Calculated properties

With r2SCAN, we obtain for Er2Mo3Si4 (space group P21/c) a formation energy relative to the convex hull of 6 meV atom⁻¹, a DOS at the Fermi level of 0.31 per eV per atom, an unrenormalised electronic heat capacity coefficient of 6.48 mJ/(mol K²) and a density ρ of 8.23 g/cm³.
Calculations on Bi1 Mn7 O12 (space group Im-3, no. 204) with r2SCAN yield a formation energy relative to the convex hull of 32 meV atom⁻¹, a crystal binding energy relative to isolated atoms of 4.91 eV atom⁻¹, a DOS at the Fermi level of 0.16 per eV per atom, an unrenormalised electronic heat capacity coefficient of 7.4 mJ/(mol K²), a density ρ of 6.33 g/cm³ and a DFT+SOC formation energy of -1.938 eV atom⁻¹.
Calculations on Fe1 Pd3 Pt2 (space group P21/m, no. 11) with r2SCAN yield a formation energy relative to the convex hull of 28 meV atom⁻¹, a crystal binding energy relative to isolated atoms of 4.88 eV atom⁻¹, a DOS at the Fermi level of 0.78 per eV per atom, an unrenormalised electronic heat capacity coefficient of 11.04 mJ/(mol K²), a density ρ of 14.4 g/cm³ and a DFT+SOC formation energy of -0.152 eV atom⁻¹.
With r2SCAN, we obtain for Cu5 Ga2 Sc1 (space group P4/mmm, no. 123) a formation energy relative to the convex hull of 77 meV atom⁻¹, a crystal binding energy relative to isolated atoms of 3.84 eV atom⁻¹, a DOS at the Fermi level of 0.27 per eV per atom, an unrenormalised electronic heat capacity coefficient of 5.12 mJ/(mol K²) and a density ρ of 7.76 g/cm³.